Calculated properties

PET-OMAD-S (machine-learned potential) predicts that Zn2Hg4STe5 (P3m1) has a C44 of 11.60 GPa, a Voigt-Reuss-Hill Poisson ratio ν_VRH of 0.358, a polycrystalline longitudinal elastic wave velocity vl of 2.967 km s⁻¹, an isotropic aggregate VS of 1.395 km s⁻¹ and a Debye temperature ΘD from the average sound velocity of 149.2 K.

HSE06 predicts that Ti3N (P6322) has a C44 of 79.35 GPa, a Voigt-Reuss-Hill Poisson ratio ν_VRH of 0.298, a polycrystalline longitudinal elastic wave velocity vl of 7.803 km s⁻¹, an isotropic aggregate VS of 4.184 km s⁻¹ and a Debye temperature ΘD from the average sound velocity of 583.3 K.

SevenNet-l3i5 (machine-learned potential) predicts that CsAcS2 (P63/mmc) has a C44 of 14.48 GPa, a Voigt-Reuss-Hill Poisson ratio ν_VRH of 0.264, a polycrystalline longitudinal elastic wave velocity vl of 3.233 km s⁻¹, an isotropic aggregate VS of 1.830 km s⁻¹ and a Debye temperature ΘD from the average sound velocity of 184.1 K.

PET-OMAD-S (machine-learned potential) predicts that Mg2CdZnS4 (R3m) has a C44 of 45.17 GPa, a Voigt-Reuss-Hill Poisson ratio ν_VRH of 0.266, a polycrystalline longitudinal elastic wave velocity vl of 5.689 km s⁻¹, an isotropic aggregate VS of 3.212 km s⁻¹ and a Debye temperature ΘD from the average sound velocity of 409.2 K.

PET-OMat-S (machine-learned potential) gives B4P3As (I-42m) a C44 of 158.7 GPa, a Voigt-Reuss-Hill Poisson ratio ν_VRH of 0.131, a HV (empirical estimate) of 21.08 GPa, a polycrystalline longitudinal elastic wave velocity vl of 9.592 km s⁻¹, an isotropic aggregate VS of 6.252 km s⁻¹ and a Debye temperature ΘD from the average sound velocity of 884.8 K.

PET-MAD-S 1.6 (machine-learned potential) gives GaAl4AsSb4 (R3m) a C44 of 26.21 GPa, a Voigt-Reuss-Hill Poisson ratio ν_VRH of 0.266, a HV (empirical estimate) of 4.364 GPa, a polycrystalline longitudinal elastic wave velocity vl of 4.566 km s⁻¹, an isotropic aggregate VS of 2.577 km s⁻¹ and a Debye temperature ΘD from the average sound velocity of 280.3 K.

PET-OMat-S (machine-learned potential) gives Co3Zn (P4/mmm) a C44 of 120.0 GPa, a Voigt-Reuss-Hill Poisson ratio ν_VRH of 0.306, a polycrystalline longitudinal elastic wave velocity vl of 5.353 km s⁻¹, an isotropic aggregate VS of 2.828 km s⁻¹ and a Debye temperature ΘD from the average sound velocity of 417.2 K.

MACE-MPA-0 (machine-learned potential) predicts that RuNiCu (P3m1) has a C44 of 80.99 GPa, a Voigt-Reuss-Hill Poisson ratio ν_VRH of 0.301, a polycrystalline longitudinal elastic wave velocity vl of 5.644 km s⁻¹, an isotropic aggregate VS of 3.013 km s⁻¹ and a Debye temperature ΘD from the average sound velocity of 433.5 K.

PET-OMat-S (machine-learned potential) gives CaFeAs2O6 (R3) a C44 of 6.28 GPa, a Voigt-Reuss-Hill Poisson ratio ν_VRH of 0.386, a polycrystalline longitudinal elastic wave velocity vl of 3.099 km s⁻¹, an isotropic aggregate VS of 1.334 km s⁻¹ and a Debye temperature ΘD from the average sound velocity of 180.8 K.

PET-OMat-S (machine-learned potential) gives RuCoCuAl (P4mm) a C44 of 131.0 GPa and a Voigt-Reuss-Hill Poisson ratio ν_VRH of 0.334.

SevenNet-l3i5 (machine-learned potential) gives Sr2Pt (R-3m) a C44 of 5.56 GPa, a Voigt-Reuss-Hill Poisson ratio ν_VRH of 0.314, a polycrystalline longitudinal elastic wave velocity vl of 2.141 km s⁻¹, an isotropic aggregate VS of 1.114 km s⁻¹ and a Debye temperature ΘD from the average sound velocity of 109.1 K.

PET-OMAD-S (machine-learned potential) gives Ir3Te8 (R-3) a C44 of 61.79 GPa, a Voigt-Reuss-Hill Poisson ratio ν_VRH of 0.235, a polycrystalline longitudinal elastic wave velocity vl of 3.850 km s⁻¹, an isotropic aggregate VS of 2.265 km s⁻¹ and a Debye temperature ΘD from the average sound velocity of 258.6 K.